## glassy Al2O3, tantalum substituting for aluminum, mean value for the sites sampled
HSE06 results
remark: this method missed its lab check; a learned potential made the glass
vertical charge transition level above the VBM, charge -1 to 0: 3.38 eV
vertical defect level below E_c, charge state -1 to 0: 2.09 eV

## FeAl2Br8 (space group C2/m)
r2SCAN+U+rVV10 shifted to the HSE06 gap results
n(0): 1.83
high-frequency relative permittivity: 3.36
589 nm refractive index: 1.87
Δn(λ → ∞): 0.057
birefringence at 589 nm: 0.063
Abbe no.: 31

## Ag2MgSnS4 (space group P-42m), silver vacancy defect, Δμ at the growth limit of lowest defect ΔH_f
r2SCAN with HSE06 band edges results
remark: further charges may be stable
charge-state +1 formation energy (E_F at the VB maximum): 1.37 eV
charge-state -1 formation energy (E_F at the VB maximum): 1.49 eV

## silicon(IV) iodide (SiI4) (space group Pa-3)
B3LYP results
remark: it relaxed far from the starting structure
calculated E_g: 4.37 eV

## Sc4FeZn3 (space group P4/mmm)
r²SCAN results
calculated density: 4.97 g/cc

## InGa2Bi2 (space group P4/mbm)
r2SCAN+rVV10 results
Bi 6s electron count per atom (filled states): 1.7
occupied Bi 6s band centre relative to E_F: -10.62 eV
Bi 6p electron count per atom (filled states): 2.9
occupied Bi 6p band centre relative to E_F: -2.98 eV

## CsRbBa2P2 (space group P-4m2)
MS-B86bl results
calculated E_g: 1.26 eV

## Rb3K5H8 (space group R-3m)
r²SCAN results
u_rms of Rb along c at 298 K: 0.166 Å
Rb RMS displacement ⊥ c at 298 K: 0.165 Å
u_rms of K along c at 298 K: 0.166 Å
K RMS displacement ⊥ c at 298 K: 0.167 Å
u_rms of H along c at 298 K: 0.208 Å
H RMS displacement ⊥ c at 298 K: 0.209 Å

## Rb2Cu2TiS4 (space group P42/mcm), interstitial hydrogen, Δμ at the growth limit of lowest defect ΔH_f
r2SCAN with HSE06 band edges results
remark: further charges may be stable
charge-state +1 formation energy (E_F at the VB maximum): 0.58 eV
charge-state 0 formation energy (E_F at the VB maximum): 2.32 eV
charge-state -1 formation energy (E_F at the VB maximum): 4.05 eV

## YAlGeO5 (space group Pbam)
DD-RSH-CAM with spin-orbit coupling results
calculated E_g: 7.48 eV

## KYbSiS4 (space group P21)
HSE06 results
formation energy from the elements: -1.44 eV atom⁻¹

## Mg2ScTaN4 (space group P2/m)
r²SCAN results
K_0: 202 GPa

## Rb4Hf4Ge3O16 (space group R3m)
r2SCANh results
calculated E_g: 4.82 eV

## BiMoO4 (space group Pnc2)
r2SCAN+U and HSE06 results
static k value: 61.9

## zirconium(IV) selenide (ZrSe2) (space group Fd-3m)
r²SCAN results
K_0: 39 GPa

## Hf2Ni2GaBi (space group I-42d)
r2SCAN shifted to the HSE06 gap + spin-orbit coupling results
n(0): 4.56
high-frequency relative permittivity: 20.8
589 nm refractive index: 4.62
Δn(λ → ∞): 0.017
birefringence at 589 nm: 0.354
direct absorption onset at α = 1 μm⁻¹: 0.93 eV